Computed values

We ran r2SCAN on NaLi3MnN3 [R-3] and found that its μ_Mn is 0.76 μB.

We ran r2SCAN on AuIr5S8 [F-43m] and found that its ε′(633 nm) is 11 and its imaginary part of the dielectric constant at a wavelength of 633 nm is 11.

When RhZn5 [Immm] is calculated with r2SCAN, the ε_2 at 0.5 eV excluding the intraband (Drude) term is 16, the ε_2 at 0.75 eV excluding the intraband (Drude) term is 26, the ε_2 at 1 eV excluding the intraband (Drude) term is 35, the ε_2 at 1.25 eV excluding the intraband (Drude) term is 19, the ε_2 at 1.5 eV excluding the intraband (Drude) term is 15 and the ε_2 at 2 eV excluding the intraband (Drude) term is 16.

We ran PBEsol on CaZrGa [P4/nmm] and found that its K_0 is 51 GPa.

We ran r2SCAN on Sc3Zr3RuBi2 [P-62m] and found that its saturation magnetization is 0.098 T and its electron spin polarisation at ε_F is -5 %.

When GeSi7 [P-43m] is calculated with r2SCANh, the clamped-ion dielectric permittivity ε(∞) is 11.43, the frequency of the softest optical mode at the Brillouin-zone center is 132 cm⁻¹ and the ω_max(Γ) with LO–TO splitting is 514 cm⁻¹.

When Zr3O3N2 [Cmcm] is calculated with r2SCAN+rVV10, the calculated Kane parameter E_p for the transition across the lowest direct bandgap is 0.56 eV.

When ZrNbGe2Sb2 [P4mm] is calculated with HSE12, the lowest zone-center optical phonon frequency (negative if imaginary) is 103.5 cm⁻¹.